- hafnium(IV) sulfide (HfS$_{2}$) (No. 62): Boltzmann equation in r²SCAN share of the lattice thermal conductivity that is tunnelling between modes at 300 K by the Boltzmann equation in r2SCAN 10.00 %, ratio of the best direction's lattice thermal conductivity to the worst's at 300 K by the Boltzmann equation in r2SCAN 1.68, lattice thermal conductivity in its worst direction at 300 K by the Boltzmann equation in r2SCAN 1.83 W/(m K), mean width of the phonons, as a share of their frequency, at 300 K by the Boltzmann equation in r2SCAN 2.80 %, mean lattice thermal conductivity in r2SCAN at 300 K 2.54 W/(m K)
- Br2 Ca2 S1 (No. 164): Boltzmann equation in r²SCAN+rVV10 share of the lattice thermal conductivity that is tunnelling between modes at 300 K by the Boltzmann equation in r2SCAN 2.60 %, ratio of the best direction's lattice thermal conductivity to the worst's at 300 K by the Boltzmann equation in r2SCAN 6.43, lattice thermal conductivity in its worst direction at 300 K by the Boltzmann equation in r2SCAN 0.94 W/(m K), mean width of the phonons, as a share of their frequency, at 300 K by the Boltzmann equation in r2SCAN 1.67 %, mean lattice thermal conductivity in r2SCAN with dispersion forces at 300 K 4.34 W/(m K)
- AgMg2InS4 (Cm): Boltzmann equation in r²SCAN share of the lattice thermal conductivity that is tunnelling between modes at 300 K by the Boltzmann equation in r2SCAN 7.69 %, ratio of the best direction's lattice thermal conductivity to the worst's at 300 K by the Boltzmann equation in r2SCAN 2.23, lattice thermal conductivity in r2SCAN at 300 K in the worst direction 1.15 W/(m K), mean width of the phonons, as a share of their frequency, at 300 K by the Boltzmann equation in r2SCAN 3.10 %, mean lattice thermal conductivity at 300 K by the Boltzmann equation in r2SCAN 1.80 W/(m K)
- As4 Be1 Cd1 Si2 (No. 82): Boltzmann equation in r²SCAN share of the lattice thermal conductivity that is tunnelling between modes at 300 K by the Boltzmann equation in r2SCAN 0.34 %, ratio of the best direction's lattice thermal conductivity to the worst's at 300 K by the Boltzmann equation in r2SCAN 1.23, lattice thermal conductivity in its worst direction at 300 K by the Boltzmann equation in r2SCAN 14.47 W/(m K), mean width of the phonons, as a share of their frequency, at 300 K by the Boltzmann equation in r2SCAN 0.51 %, mean lattice thermal conductivity at 300 K by the Boltzmann equation in r2SCAN 16.66 W/(m K)
- tungsten sulfide selenide (WSeS) (No. 164): Boltzmann equation in r²SCAN+rVV10 share of the lattice thermal conductivity that is tunnelling between modes at 300 K by the Boltzmann equation in r2SCAN 0.04 %, ratio of the best direction's lattice thermal conductivity to the worst's at 300 K by the Boltzmann equation in r2SCAN 50.05, lattice thermal conductivity in its worst direction at 300 K by the Boltzmann equation in r2SCAN 1.63 W/(m K), mean width of the phonons, as a share of their frequency, at 300 K by the Boltzmann equation in r2SCAN 0.19 %, mean lattice thermal conductivity at 300 K by the Boltzmann equation in r2SCAN 54.81 W/(m K)
- Mg2CdZn2Te5 (I-4m2): Boltzmann equation in r²SCAN share of the lattice thermal conductivity that is tunnelling between modes at 300 K by the Boltzmann equation in r2SCAN 1.44 %, ratio of the best direction's lattice thermal conductivity to the worst's at 300 K by the Boltzmann equation in r2SCAN 1.74, lattice thermal conductivity in its worst direction at 300 K by the Boltzmann equation in r2SCAN 4.11 W/(m K), mean width of the phonons, as a share of their frequency, at 300 K by the Boltzmann equation in r2SCAN 1.19 %, mean lattice thermal conductivity in r2SCAN at 300 K 6.1 W/(m K)
- Ge1 Na2 Se3 (No. 14): Boltzmann equation in r²SCAN share of the lattice thermal conductivity that is tunnelling between modes at 300 K by the Boltzmann equation in r2SCAN 25.16 %, ratio of the best direction's lattice thermal conductivity to the worst's at 300 K by the Boltzmann equation in r2SCAN 1.50, lattice thermal conductivity in its worst direction at 300 K by the Boltzmann equation in r2SCAN 0.48 W/(m K), mean width of the phonons, as a share of their frequency, at 300 K by the Boltzmann equation in r2SCAN 7.38 %, mean lattice thermal conductivity at 300 K by the Boltzmann equation in r2SCAN 0.60 W/(m K)
- Ag1 Ba4 Ca2 Hf8 Nd1 O24 (No. 25): Boltzmann equation in r²SCAN share of the lattice thermal conductivity that is tunnelling between modes at 300 K by the Boltzmann equation in r2SCAN 35.33 %, ratio of the best direction's lattice thermal conductivity to the worst's at 300 K by the Boltzmann equation in r2SCAN 1.05, lattice thermal conductivity in its worst direction at 300 K by the Boltzmann equation in r2SCAN 1.97 W/(m K), mean width of the phonons, as a share of their frequency, in r2SCAN at 300 K 4.0 %, mean lattice thermal conductivity in r2SCAN at 300 K 2.03 W/(m K)